DFT results

r²SCAN+rVV10 predicts that Tl3LaTe3 (thallium lanthanum telluride) (R3c) has a mass density of 7.65 g/cc and an E_coh per atom of 3.56 eV per atom.
rev-vdW-DF2 gives NaAs4O6Br (P6mm) a mass density of 3.74 g/cc and a decomposition energy (negative if stable) of 115 meV atom⁻¹.
r²SCAN gives IrP2 (Pa-3) a mass density of 9.16 g/cc, a decomposition energy (negative if stable) of 222 meV atom⁻¹, an E_coh per atom of 5.24 eV per atom and a density of states at the Fermi level of 0.82 per eV per atom. Measurements on IrP2 (arsenopyrite, P21/c) find a density of 9.25 g/cm³ (298 K).
PBE gives Rb2Au4Pb intermetallic (F-43m) a mass density of 7.43 g/cc, a decomposition energy (negative if stable) of 52 meV atom⁻¹, an E_coh per atom of 2.60 eV per atom and a density of states at the Fermi level of 0.19 per eV per atom.
r²SCAN gives LiZnI7 (lithium zinc iodide) (P1) a mass density of 4.30 g/cc and an E_coh per atom of 1.83 eV per atom.
r²SCAN+D4 predicts that As3POS5 (P1) has a mass density of 2.91 g/cc.
r²SCAN gives SnPoF6 (Fm-3m) a mass density of 3.97 g/cc and an E_coh per atom of 3.62 eV per atom.
r²SCAN predicts that layered perovskite Na2La2Ti3O10 has a mass density of 4.94 g/cc, a decomposition energy (negative if stable) of 3 meV atom⁻¹ and an E_coh per atom of 6.38 eV per atom.
r²SCAN gives Fe4Co2Ni2C (iron cobalt nickel carbide) (I4/mmm) a mass density of 7.96 g/cc, an E_coh per atom of 4.98 eV per atom and a density of states at the Fermi level of 0.617 per eV per atom.
r²SCAN gives LuMgPd intermetallic (P-62m) a mass density of 8.23 g/cc, a decomposition energy (negative if stable) of -11 meV atom⁻¹, an E_coh per atom of 4.05 eV per atom and a density of states at the Fermi level of 0.66 per eV per atom.
r²SCAN gives Na3NbO4 (Pmn21) a mass density of 2.99 g/cc, a decomposition energy (negative if stable) of 45 meV atom⁻¹ and an E_coh per atom of 5.02 eV per atom. Experimentally, Na3NbO4 (cubic) has a density of 3.83 g/cm³.
r²SCAN+rVV10 predicts that ScO(OH) (scandium oxyhydroxide) (R3m) has a mass density of 3.11 g/cc and a decomposition energy (negative if stable) of 45 meV atom⁻¹. As measured, ScO(OH) (orthorhombic, Cmcm) has a density of 3.02 g/cm³.
r²SCAN+rVV10 predicts that Cs2K7O3I3 (P4/mmm) has a mass density of 3.40 g/cc, a decomposition energy (negative if stable) of 36 meV atom⁻¹ and an E_coh per atom of 2.81 eV per atom.
r²SCAN+rVV10 predicts that Li3Al2 intermetallic (P63/mmc) has a mass density of 1.36 g/cc, a decomposition energy (negative if stable) of 157 meV atom⁻¹, an E_coh per atom of 2.50 eV per atom and a density of states at the Fermi level of 0.21 per eV per atom.
r²SCAN gives BaY2S4 (barium yttrium sulfide) (Pnma) a mass density of 4.07 g/cc, a decomposition energy (negative if stable) of -74 meV atom⁻¹ and an E_coh per atom of 5.64 eV per atom. In experiments on it, the density is 4.1 g/cm³ (CaFe2O4 type, pycnometry).
r²SCAN gives Zr2ReRu5B (I4mm) a mass density of 11.22 g/cc, an E_coh per atom of 6.61 eV per atom and a density of states at the Fermi level of 0.81 per eV per atom.
r²SCAN gives KLaTiO4 (potassium lanthanum titanium oxide) (P21/m) a mass density of 3.35 g/cc, a decomposition energy (negative if stable) of 132 meV atom⁻¹ and an E_coh per atom of 6.11 eV per atom.
r²SCAN predicts that Cs3NaTiO4 (Pnma) has a mass density of 4.30 g/cc, a decomposition energy (negative if stable) of 0 meV atom⁻¹ and an E_coh per atom of 4.37 eV per atom.
r²SCAN+U predicts that LiMo2O4 (lithium molybdenum oxide) (P2/m) has a mass density of 5.20 g/cc and a decomposition energy (negative if stable) of 120 meV atom⁻¹.
r²SCAN gives Li2PdC2 (lithium palladium carbide) (Immm) a mass density of 3.45 g/cc, a decomposition energy (negative if stable) of 160 meV atom⁻¹, an E_coh per atom of 4.54 eV per atom and a density of states at the Fermi level of 0.09 per eV per atom.
PBE gives ErRuSn intermetallic (Pnma) a mass density of 10.22 g/cc, a decomposition energy (negative if stable) of 14 meV atom⁻¹ and a density of states at the Fermi level of 0.61 per eV per atom.
r²SCAN gives TcClF3 (P-4n2) a mass density of 3.29 g/cc, a decomposition energy (negative if stable) of 23 meV atom⁻¹ and an E_coh per atom of 4.04 eV per atom.
PBEsol predicts that CaPb3 intermetallic (Pm-3m) has a mass density of 9.538 g/cc, a ⟨dNN⟩ of 3.441 Å, a unit-cell edge length a of 4.866 Å and a mean distance between the calcium site and the 12 closest atoms of 3.441 Å. In experiments on it, a = 4.89 Å (L1_2).
r²SCAN gives Sn4SbAsTe4 (R-3m) a mass density of 6.38 g/cc, an E_coh per atom of 2.91 eV per atom and a density of states at the Fermi level of 0.049 per eV per atom.
r²SCAN gives KNa2Au3H9 (potassium sodium gold hydride) (I4/mmm) a mass density of 6.11 g/cc, a decomposition energy (negative if stable) of 42 meV atom⁻¹ and an E_coh per atom of 2.45 eV per atom.
r²SCAN predicts that ErMgTl intermetallic (P-62m) has a mass density of 8.92 g/cc and a density of states at the Fermi level of 0.11 per eV per atom.
PBEsol gives Nb3W intermetallic (Fm-3m) a mass density of 11.36 g/cc, a ⟨dNN⟩ of 2.800 Å, a unit-cell edge length a of 6.467 Å, an average nearest-neighbor distance around Nb (CN = 8) of 2.800 Å and an average nearest-neighbor distance around W (CN = 8) of 2.800 Å.
r²SCAN predicts that Nb2CuGa3 intermetallic (P63/mmc) has a mass density of 8.57 g/cc, a decomposition energy (negative if stable) of -38 meV atom⁻¹, an E_coh per atom of 4.60 eV per atom and a density of states at the Fermi level of 0.21 per eV per atom.
r²SCAN predicts that LaGdAu (Amm2) has a mass density of 9.31 g/cc, a decomposition energy (negative if stable) of 30 meV atom⁻¹, an E_coh per atom of 4.38 eV per atom and a density of states at the Fermi level of 0.94 per eV per atom.
r²SCAN gives LiGe (lithium germanide) (R-3m) a mass density of 3.66 g/cc, a decomposition energy (negative if stable) of 83 meV atom⁻¹, an E_coh per atom of 2.95 eV per atom and a density of states at the Fermi level of 0.11 per eV per atom. In the lab, LiGe (I41/a) shows a density of 3.75 g/cm³.
r²SCAN gives CsTaS3 (cesium tantalum sulfide) (Cmc21) a mass density of 4.40 g/cc and an E_coh per atom of 4.87 eV per atom.
r²SCAN predicts that MgRuCuGa (F-43m) has a mass density of 7.80 g/cc, an E_coh per atom of 3.84 eV per atom and a density of states at the Fermi level of 0.41 per eV per atom.